First-principles data

Compound	Space group	Theory	Result
Be₂Re	P6₃/mmc	r2SCAN	cell volume 116.8 Å³; number of formula units Z 4; volume per atom 9.734 Å³
TiTa₂O₇	C2/m	r2SCANh	cell volume 796.2 Å³; number of formula units Z 6